When Sr3RhTi2O9 [No. 164] is calculated with r²SCAN, the Curie temperature is 192 K, the mean-field transition temperature TMF is 310 K, the Weiss temperature is 310 K and the energy span of the magnon dispersion is 269 meV.

When chromium at the aluminum position in Al7BN8 [No. 8] (4b site (0.34, 0.24, 0.17)) is calculated with DD-RSH-CAM, the zero-phonon line (ZPL) for hole capture at q = -1 is 3.83 eV, the lattice relaxation energy for hole capture by the -1 charge state is 0.91 eV, the average vibrational quantum for hole capture by a center of charge -1 is 86 meV, the S (Huang–Rhys, lower bound) for h⁺ capture at q = -1 is 10.6, the classical hole capture barrier (q = -1) is 2.32 eV and the emission maximum assuming radiative hole capture by a center of charge -1 is 2.91 eV.

We ran r²SCAN on MoRh2 [No. 62] and found that its unscreened plasma frequency is 3.83 eV, its rms Fermi velocity ⟨v_F²⟩^(1/2) is 3.43 ×10⁵ m/s, its interconnect figure of merit ρλ is 13.4 ×10⁻¹⁶ Ω m², its minimum plasma frequency is 3.36 eV, its largest intraband plasma frequency is 4.51 eV and its resistivity scaling figure of merit ρλ for the best axis is 10.7 ×10⁻¹⁶ Ω m².

We ran r²SCAN+rVV10 on Fm-3m Co2MnGe(111) on Fm-3m Na2Se(111) (remark: this method failed a lab check: work of separation) and found that its work of interfacial separation is 0.903 J/m^2.

We ran HSE on Rb2AgBrCl3 [No. 38] and found that its calculated lowest direct bandgap is 1.60 eV.

We ran r²SCAN on Ni6ZnSn [P-6m2] and found that its C11 is 287 GPa, its C12 is 144 GPa, its C13 is 113 GPa, its C33 is 339 GPa and its C44 is 65.1 GPa.

We ran r²SCAN on Cu2Ag3Au4 [No. 12] and found that its electric field gradient (EFG) Vzz at copper nuclei is 0.95 ×10²¹ V/m², its ηQ(Cu) is 0.38, its absolute value of the nuclear quadrupole coupling constant of copper is 5.07 MHz and its highest NQR transition frequency for Cu is 2.59 MHz.

When a (001)-oriented surface of SrMg2PtAu [No. 107] (outermost layer half a plane of Au, subsurface Sr) is calculated with r²SCAN, the work function Φ is 3.4 eV.

When a (001)-oriented surface of LTO La2NiO4 (outermost layer half a plane of O, subsurface O) is calculated with r²SCAN+U, the surface energy per unit area is 1.1 J/m^2.

When LaRu2GeSi [No. 107] is calculated with r²SCAN, the nearest-neighbour Ru–Si distance is 2.37 Å, the nearest-neighbour Ru–Ge distance is 2.45 Å and the nearest-neighbour La–Ru distance is 3.27 Å.

When MnPd6Cu5 [No. 65] is calculated with r²SCAN, the largest sphere-integrated spin magnetic moment is 4.10 μB.

We ran r²SCAN on Ca2GeO4 [Pnma] (at 300 K) and found that its force from third-order IFCs as % of that from second-order IFCs at classical thermal displacements is 16, its percent 4-phonon contribution to τ⁻¹ of heat-carrying phonons is 3 and its percentage contribution of tunneling to thermal conductivity is 5.